Calculated properties

compound, symmetry, case, method, result
Cu2GaSe3, Cc, -, r²SCAN, volume 21 Å³/atom
niobium molybdenum selenide (NbMoSe4), #164, uniaxial [11-20] strain of -2%, rev-vdW-DF2, "density of states within about 0.4 eV of the Fermi level 0.420 states/eV per atom; energy relative to the unstrained cell 4.091 meV/atom; uniaxial stress, positive in tension -3.030 GPa"
C15 LuIr2, -, -, r²SCAN, superconducting gap 0.046 meV; London penetration depth 86 nm; coherence length 940 nm; Sommerfeld coefficient with phonon enhancement 5.9 mJ/(K² mol of formula units); states of both spins at Fermi level 0.59 per eV per atom; plasma energy 2.7 eV
gallium arsenide (GaAs), #136, -, HSE06 + SOC, undoped Seebeck coefficient (600 K) -487 μV/K; undoped Seebeck coefficient (900 K) -352 μV/K
palladium boride (Pd3B), #62, -, r²SCAN, elastic constant (C11) 316 GPa; elastic constant (C12) 123 GPa; elastic constant (C13) 169 GPa; elastic constant (C22) 247 GPa; elastic constant (C23) 159 GPa; elastic constant (C33) 274 GPa
tetragonal SnO, -, "interstitial Fe diffusion, singly positive, unpaired electrons: 3", r²SCAN, migration barrier (within the (0 0 1) plane) 0.46 eV; upper bound on the migration barrier (in all three dimensions) 0.65 eV
calcium magnesium carbide (CaMgC3), #31, -, r2SCAN+D3(BJ)-ATM, mean electronic relative permittivity 5.848; long-wavelength refractive index (mean over directions) 2.418
copper magnesium manganese oxide (Cu3MgMn4O12), #204, -, HSE, theoretical least direct gap 2.11 eV
"R-3m PdCoO2(0001)/Pm-3m KZnF3(100) interface, lattice match 3", -, -, r2SCAN+rVV10, shortest distance across 2.12 Å; interface dipole 0.534 eV
TiRh3/AlN(10-10), -, -, r²SCAN, interface energy 2.06 J/m²
intermetallic PtNi2Al, #119, -, GGA-PBEsol, elastic constant C12 169.6 GPa; elastic constant C13 191.2 GPa; elastic constant C33 273.9 GPa; elastic constant C44 106.6 GPa; largest spin moment on one atom 0.167 μB; Poisson's ratio (Hill average) 0.340
intermetallic Ca2RhPd3Ga4, #115, -, r²SCAN, states at the Fermi level 0.38 per eV per atom
P3121 Te(10-10) on Fm-3m KCl(100), -, -, r2SCAN+rVV10, work of separation 0.21 J/m²; shortest distance across 3.39 Å; interface dipole 0.47 eV
Li2RuO3, C2/c, -, r²SCAN, energy above hull 0.0 meV/atom; cohesive energy 4.71 eV/atom; density 5.21 g/cm³
intermetallic Pd4AgSn, #12, -, r²SCAN, reflectance (450 nm) 50 %; reflectance (550 nm) 56 %; reflectance (633 nm) 62 %; reflectance (650 nm) 63 %
ZrP2S6, #84, "P 2p photoelectron line, reference: CoP, in space group 62", r²SCAN, binding energy from the valence band top 130.52 eV; binding energy shift 1.02 eV; initial state part of the shift 0.01 eV; screening part of the shift 1.01 eV